Computed values

With the RPA on formation and cohesion (on r2SCAN's orbitals), we obtain for GeSe in Cmcm a RPA cohesive energy of 3.23 eV per atom. Experiment gives GeSe (Pnma) a cohesive energy of 642 kJ/mol (heats of formation).

Calculations on palladium diphosphide in C2/c with the RPA on formation and cohesion (on r2SCAN's orbitals) yield a RPA cohesive energy of 3.88 eV per atom and an E_f (RPA) of -0.46 eV per atom.

With the RPA on formation and cohesion (on r2SCAN's orbitals), we obtain for MgCd2S3 in Cmc2_1 a RPA cohesive energy of 3.03 eV per atom and an E_f (RPA) of -1.10 eV per atom.

With the RPA on formation and cohesion (on r2SCAN's orbitals), we obtain for gallium arsenate in C222_1 a RPA cohesive energy of 4.29 eV per atom.